Within r2SCAN with HSE06 band edges, substitutional fluorine on the oxygen site (F_O) in CsNbB₂O₆ (Pmn2₁, no. 31) (site 2a at 0 0.94 0.39) (remark: further charges may be stable; Its formation energy is below zero at every Fermi level, so either the crystal takes up this defect in bulk, or a competing phase that would limit it isn't listed) is found to have a transition level above valence band (+1/0) of 3.70 eV.

Within r2SCAN+rVV10 with HSE06 band edges, substitutional lithium on the cadmium site (Li_Cd) in Cd₂GeSiAs₄ (I-4, no. 82) (site 2c at 0 0.5 0.25, in the growth that favours it most) is found to have a formation energy with Fermi level in mid gap of 0.35 eV.

IrRh₂Pt (I-4m2, no. 119) was studied in r²SCAN, where its density of states within about 0.2 eV of the Fermi level equals 1.255 states/eV per atom, its mean Fermi velocity equals 4.326 10⁵ m/s, its Drude plasma energy (mean over directions) equals 8.028 eV, its Drude plasma energy (in the basal plane) equals 8.292 eV, its Drude plasma energy (along c) equals 7.471 eV and its resistivity times mean free path, ρλ (mean over directions) equals 4.362 10⁻¹⁶ Ω m².

Within r²SCAN, Fe₂IrRh₃Pt₃ (Cm, no. 8) (+0.5% biaxial strain in the (010) plane) (remark: not the ground state) is found to have a theoretical band gap of 0.0 eV.